First-principles data

Calculations on K2Sc(CO3)(PO4) [P2_1/m, #11] with DFT (r2SCAN) yield a main component V_zz of the EFG tensor at K of 1.59 ×10²¹ V/m², an asymmetry parameter η of the K EFG tensor of 0.64, a magnitude of the K quadrupole coupling constant of 2.32 MHz, a maximum potassium nuclear quadrupole resonance (NQR) frequency of 1.24 MHz, a main component V_zz of the EFG tensor at Sc of -1.63 ×10²¹ V/m² and an asymmetry parameter η of the Sc EFG tensor of 0.39.